According to LDA, ScInN₂ [No. 166] has a volume of the conventional unit cell (hexagonal axes, 12 atoms) of 139.1 Å³.
According to r²SCAN, NaCuSe₂ [No. 58] has a volume of the conventional unit cell (8 atoms) of 180.8 Å³ and a volume per atom of 22.60 Å³.
At the r2SCAN+rVV10 level, Zr₄GaP [No. 124] shows a volume of the conventional unit cell (Z = 2) of 230.3 Å³.
At the r2SCAN+D3(BJ)-ATM level, chalcopyrite AgAlS₂ shows a volume of the conventional unit cell (Z = 4) of 335.6 Å³.
According to PET-MAD-S 1.6 (machine-learned potential), Zn4Se3Te [Pmm2] has a volume of the conventional unit cell (8 atoms) of 192.8 Å³.
At the r²SCAN level, MgPdRh₂O₆ [No. 65] shows a volume of the conventional unit cell of 219.2 Å³ and a number of formula units Z of 2.
At the GGA-PBEsol level, InGa₃Al₂P₂As₄ [No. 1] shows a volume of the conventional unit cell of 272.1 Å³, a number of formula units Z of 1 and a volume per atom of 22.67 Å³.
At the r2SCAN+SOC level, RuAl3 [C2/c] shows a volume of the conventional unit cell of 236.5 Å³ and a number of formula units Z of 4.